Simulation summary

Ir₄Pt₅ (space group #139) was studied in DFT (PBEsol), where its volume per atom equals 15 Å³ per atom.